Calculated properties

According to r²SCAN, monoclinic AuCuCa₂N [No. 11] has an energy above the convex hull of 86 meV per atom, a cohesive energy of the solid of 3.90 eV per atom, a DOS at EF of 0.48 per eV per atom, an unrenormalised electronic heat capacity coefficient of 5.60 mJ/(mol K²), a volumetric mass density of 6.01 g cm⁻³ and an E_form (SOC) of -0.651 eV per atom.
At the PBEsol level, tetragonal HfCo₂Si₂ [No. 139] (at a pressure of 6 GPa) shows a lowest optical phonon frequency at Γ (imaginary shown as negative) of 152.4 cm-1, a mean coefficient of linear thermal expansion at T = 300 K of 6.569 ppm/°C, an overall Grueneisen parameter (T = 300 K) of 1.640, a heat capacity Cp at 300 K of 107.15 J/(mol K) and a S_298.15 of 117.05 J/(mol K).
According to a learned potential, harmonic, at constant volume, without any electrons' part, on a structure that the potential relaxed and DFT didn't, ZrTa2S6 [P-31m] has a MLIP harmonic CV(298 K) of 199.8 J/(mol K).
At the PBEsol+DMFT level, RhCo3Ni2Ga6 [I4/mmm] (+3% biaxial strain in the (110) plane) shows a γ of 30.28 mJ/(mol K²).
At the r²SCAN+rVV10 level, monoclinic ThAc₂LaP₄ [No. 10] shows an energy above the convex hull of 6 meV per atom, a cohesive energy of the solid of 5.83 eV per atom, a DOS at EF of 0.24 per eV per atom, an unrenormalised electronic heat capacity coefficient of 4.48 mJ/(mol K²), a volumetric mass density of 6.93 g cm⁻³ and an E_form (SOC) of -1.770 eV per atom.
At the r²SCAN level, δ-Ni2Al3 [P-3m1] shows a specific heat (300 K) of 0.563 J/g·K and an electronic heat capacity of 1.0 J/(mol K).
According to r²SCAN, TiAl3-type Ga₃Hf has a S_vib(50 K) of 15.6 J/(mol K), a S_vib(100 K) of 52.4 J/(mol K), a S_vib(200 K) of 109.6 J/(mol K), a S_vib(298 K) of 146.8 J/(mol K), a S_vib(600 K) of 215.2 J/(mol K) and a S_vib(1000 K) of 265.6 J/(mol K).
According to PBEsol+DMFT, trigonal WNbSiC₃ [No. 156] (-0.8% biaxial strain parallel to (101̄0)) has a γ of 6.372 mJ/(mol K²).
At the r²SCAN level, tetragonal Pd₉TaTi₂ [No. 123] shows an energy above the convex hull of 51 meV per atom, a cohesive energy of the solid of 5.07 eV per atom, a DOS at EF of 0.64 per eV per atom, an unrenormalised electronic heat capacity coefficient of 18.1 mJ/(mol K²), a volumetric mass density of 11.41 g cm⁻³ and an E_form (SOC) of -0.548 eV per atom.
At the PBEsol+DMFT level, tetragonal Pt₄Co [No. 87] shows a γ of 63.15 mJ/(mol K²).
At the r²SCAN level, SrCaRh4 [F-43m] shows an energy above the convex hull of 18 meV per atom, a cohesive energy of the solid of 4.62 eV per atom, a DOS at EF of 1.21 per eV per atom, an unrenormalised electronic heat capacity coefficient of 17.10 mJ/(mol K²) and a volumetric mass density of 8.16 g cm⁻³.
At the a learned potential, harmonic, on a structure that the potential relaxed and DFT didn't level, trigonal Ti₂ScN₃ [No. 164] shows an ω_upper/ω_lower of the lowest phonon gap (MLIP, 1 if none) of 1.16, a vibrational zero-point energy calculated with a machine learning force field of 76.9 meV per atom and a vibrational contribution to the entropy at T = 298 K (ML potential) of 82.8 J/(mol K).
At the r²SCAN level, L12 LuPt3 [Pm-3m] shows an energy above the convex hull of 0.0 meV per atom, a cohesive energy of the solid of 6.46 eV per atom, a DOS at EF of 0.74 per eV per atom, an unrenormalised electronic heat capacity coefficient of 7.00 mJ/(mol K²), a volumetric mass density of 18.98 g cm⁻³ and an E_form (SOC) of -1.085 eV per atom.
According to r²SCAN+rVV10, trigonal Sb₂Se [No. 164] has an energy above the convex hull of 20 meV per atom, a cohesive energy of the solid of 2.90 eV per atom, a DOS at EF of 0.04 per eV per atom, an unrenormalised electronic heat capacity coefficient of 0.30 mJ/(mol K²), a volumetric mass density of 6.15 g cm⁻³ and an E_form (SOC) of -0.136 eV per atom.
At the r²SCAN level, tetragonal Ga₄PtRh [No. 123] shows an energy above the convex hull of 52 meV per atom, a cohesive energy of the solid of 4.30 eV per atom, a DOS at EF of 0.39 per eV per atom, an unrenormalised electronic heat capacity coefficient of 5.46 mJ/(mol K²), a volumetric mass density of 9.37 g cm⁻³ and an E_form (SOC) of -0.543 eV per atom.
At the r²SCAN level, cubic AlAgLaCa [No. 216] shows an energy above the convex hull of 73 meV per atom, a cohesive energy of the solid of 3.43 eV per atom, a DOS at EF of 0.71 per eV per atom, an unrenormalised electronic heat capacity coefficient of 6.72 mJ/(mol K²) and a volumetric mass density of 4.85 g cm⁻³.
According to r²SCAN, orthorhombic CuPt₅Pd₆ [No. 65] has an energy above the convex hull of 22 meV per atom, a cohesive energy of the solid of 4.79 eV per atom, a DOS at EF of 1.61 per eV per atom, an unrenormalised electronic heat capacity coefficient of 45.6 mJ/(mol K²), a volumetric mass density of 15.69 g cm⁻³ and an E_form (SOC) of -0.053 eV per atom.
At the r²SCAN, harmonic, at constant volume level, rhombohedral HfScN₂ [No. 166] shows a r²SCAN-calculated harmonic lattice heat capacity Cv at 298 K of 76.8 J/(mol K).
At the r²SCAN level, orthorhombic Hf₅Ge₄ [No. 62] shows an isochoric heat capacity CV at T = 50 K of 72.0 J/(mol K), an isochoric heat capacity CV at T = 100 K of 152.1 J/(mol K), an isochoric heat capacity CV at T = 200 K of 200.7 J/(mol K), an isochoric heat capacity CV at T = 298 K of 213.3 J/(mol K), an isochoric heat capacity CV at T = 600 K of 221.4 J/(mol K) and an isochoric heat capacity CV at T = 1000 K of 223.2 J/(mol K).
According to r²SCAN, Zr2FeSb [P21/m] has an energy above the convex hull of 139 meV per atom, a cohesive energy of the solid of 5.09 eV per atom, a DOS at EF of 0.65 per eV per atom, an unrenormalised electronic heat capacity coefficient of 6.16 mJ/(mol K²), a volumetric mass density of 7.35 g cm⁻³ and an E_form (SOC) of -0.448 eV per atom.
According to PBEsol+DMFT, cubic AlMoTaTi [No. 216] has a γ of 1.516 mJ/(mol K²).
According to r²SCAN, tetragonal BiGa₂Mg₄ [No. 119] has an energy above the convex hull of 111 meV per atom, a cohesive energy of the solid of 2.23 eV per atom, a DOS at EF of 0.23 per eV per atom, an unrenormalised electronic heat capacity coefficient of 3.71 mJ/(mol K²), a volumetric mass density of 4.60 g cm⁻³ and an E_form (SOC) of -0.100 eV per atom.
At the PET-MAD, harmonic, on a structure that the potential relaxed and DFT didn't level, rhombohedral Zn₂N [No. 166] shows a vibrational zero-point energy calculated with a machine learning force field of 49.1 meV per atom and a vibrational contribution to the entropy at T = 298 K (ML potential) of 83.4 J/(mol K).
At the PBEsol+DMFT level, Hf3FeIr2 [P4/mmm] (on the lattice of Hf3FeCo2) shows a γ of 17.796 mJ/(mol K²).
At the r²SCAN level, orthorhombic Ga₆Co₆La [No. 71] shows an energy above the convex hull of 34 meV per atom, a cohesive energy of the solid of 4.07 eV per atom, a DOS at EF of 0.42 per eV per atom, an unrenormalised electronic heat capacity coefficient of 12.9 mJ/(mol K²) and a volumetric mass density of 8.09 g cm⁻³.
At the r²SCAN level, tetragonal Cu₉YSi₂ [No. 141] shows an energy above the convex hull of 41 meV per atom, a cohesive energy of the solid of 4.27 eV per atom, a DOS at EF of 0.51 per eV per atom, an unrenormalised electronic heat capacity coefficient of 14.4 mJ/(mol K²) and a volumetric mass density of 7.58 g cm⁻³.
According to PBEsol+DMFT, tetragonal Ni₂FeMgC [No. 123] has a γ of 8.765 mJ/(mol K²).
At the r²SCAN level, monoclinic Zn₂IrY₈ [No. 12] shows an energy above the convex hull of 49 meV per atom, a cohesive energy of the solid of 4.23 eV per atom, a DOS at EF of 0.54 per eV per atom, an unrenormalised electronic heat capacity coefficient of 14.0 mJ/(mol K²), a volumetric mass density of 5.85 g cm⁻³ and an E_form (SOC) of -0.316 eV per atom.
At the r²SCAN level, tetragonal ZnRh₅Ca₂Si₂ [No. 127] shows an energy above the convex hull of 17 meV per atom, a cohesive energy of the solid of 4.99 eV per atom, a DOS at EF of 0.35 per eV per atom, an unrenormalised electronic heat capacity coefficient of 8.2 mJ/(mol K²) and a volumetric mass density of 7.56 g cm⁻³.
According to r²SCAN, monoclinic PtSr₂Ge [No. 11] has an energy above the convex hull of 21 meV per atom, a cohesive energy of the solid of 4.11 eV per atom, a DOS at EF of 0.25 per eV per atom, an unrenormalised electronic heat capacity coefficient of 2.36 mJ/(mol K²), a volumetric mass density of 6.45 g cm⁻³ and an E_form (SOC) of -0.802 eV per atom.
According to r²SCAN, orthorhombic Sn₃Hg₃Th₂ [No. 47] has an energy above the convex hull of 7 meV per atom, a cohesive energy of the solid of 3.28 eV per atom, a DOS at EF of 0.55 per eV per atom, an unrenormalised electronic heat capacity coefficient of 10.32 mJ/(mol K²), a volumetric mass density of 11.34 g cm⁻³ and an E_form (SOC) of -0.423 eV per atom.
According to r²SCAN+rVV10, hexagonal Bi₅MnPr₃ [No. 193] has an energy above the convex hull of 69 meV per atom, a DOS at EF of 0.37 per eV per atom, an unrenormalised electronic heat capacity coefficient of 7.92 mJ/(mol K²), a volumetric mass density of 9.64 g cm⁻³, a net non-4f magnetic moment of 3.89 μB per formula unit and an E_form (SOC) of -0.765 eV per atom.